Simulation summary

formula; symmetry; method; result
AuPtCa2; P4/mmm, No. 123; r²SCAN; "conventional cell volume 88.68 Å³; number of atoms in the cell 4; volume per atom 22.17 Å³"
MgNiMnF6; P-421m; r2SCAN+U; conventional cell volume (18 atoms) 210.6 Å³
Sn2CuIrTi2; I-42d, No. 122; r²SCAN; "conventional cell volume 452.2 Å³; number of atoms in the cell 24"
AlRe2Ta; Fm-3m, No. 225; r²SCAN; "conventional cell volume (16 atoms) 244.0 Å³; volume per atom 15.25 Å³"
Zr2NbCN2; P3m1, No. 156; r²SCAN; "conventional cell volume 71.17 Å³; number of formula units Z 1"
V3CrAl2O12; C2/m, No. 12; r2SCAN+U; "conventional cell volume 780.5 Å³; number of formula units Z 4"
Rb3Ce3PuS8; R-3m; r2SCAN+rVV10; conventional cell volume (hexagonal axes, Z = 3) 1381 Å³
CdMgNa2; P63/mmc, No. 194; MACE-MPA-0 (machine-learned potential); "conventional cell volume 231.0 Å³; number of formula units Z 2"
NiMoO3; R-3; GGA-PBEsol; "conventional cell volume (hexagonal axes) 296.8 Å³; number of formula units Z 6; volume per atom 9.894 Å³"
Rb2TeCl4Br2; I4/mmm; HSE; "conventional cell volume 607.0 Å³; number of atoms in the cell 18"
cobalt monoaluminide; Imma, No. 74; MACE-MPA-0 (machine-learned potential); "conventional cell volume 194.0 Å³; number of atoms in the cell 16; volume per atom 12.13 Å³"
ZrS2; P21/c; PET-MAD-S 1.6 (machine-learned potential); "conventional cell volume 251.0 Å³; number of formula units Z 4"
ordered CdS0.4Se0.6; R-3m, No. 166; r²SCAN; "conventional cell volume (hexagonal axes) 656.1 Å³; number of atoms in the cell 30"
MoRb2Br5Cl; Fmm2, No. 42; r2SCAN+U+rVV10; "conventional cell volume 1120 Å³; number of atoms in the cell 36"
Y6CO2N3; C2/m, No. 12; r²SCAN; conventional cell volume (24 atoms) 352.3 Å³
silicon(IV) oxide; C2/c, No. 15; non-SCC DFTB (tight binding); conventional cell volume (Z = 8) 333.2 Å³
GaCd2Ag; R3m, No. 160; SOGGA; conventional cell volume (hexagonal axes, 12 atoms) 221.8 Å³
RbNaMgO2; C2/c; B3LYP; conventional cell volume (20 atoms) 325.6 Å³
RbK2In3O6; P-3m1; r²SCAN; conventional cell volume (Z = 1) 177.8 Å³
NbZrCGe; P-3m1, No. 164; PET-OMat-S (machine-learned potential); "conventional cell volume 124.2 Å³; number of atoms in the cell 8"
MnPb2O4; P-421c, No. 114; PBE+D3; "conventional cell volume (56 atoms) 851.8 Å³; volume per atom 15.21 Å³"
RhZrLiGe; F-43m, No. 216; MS1; "conventional cell volume (16 atoms) 238.3 Å³; volume per atom 14.89 Å³"
Nb5TaP6; Cm, No. 8; r²SCAN; conventional cell volume (Z = 2) 381.7 Å³
Y4AgIn3; Im-3m; r²SCAN; "conventional cell volume 416.5 Å³; number of formula units Z 2"